Crystal; Space group; Functional; Result
BiNaK2; No. 194; DFT-HSE06; unit cell volume (Z = 2) 318.8 Å³
InAlSc; No. 216; DFT-r2SCAN; "unit cell volume 274.2 Å³; number of atoms in the cell 12; volume per atom 22.85 Å³"
BaSrIr2; Pmc21; DFT-PBEsol; "cell volume V 226.5 Å³; number of formula units Z 2; volume per atom 28.32 Å³"
In2AuSc3; No. 123; LAK; volume of the unit cell (6 atoms) 134.9 Å³
RhSc3C4; No. 12; DFT-r2SCAN; "cell volume V (32 atoms) 370.9 Å³; volume per atom 11.59 Å³"
zinc blende Sn0.5Ge0.5; -; DFT-PBEsol; "cell volume V 239.4 Å³; number of atoms in the cell 8"
In4Te2SeS; No. 8; PBE+D3(BJ); "volume of the unit cell 504.6 Å³; number of formula units Z 2"
AlMoTi2C2; No. 186; DFT-PBE; volume of the conventional unit cell (Z = 2) 149.5 Å³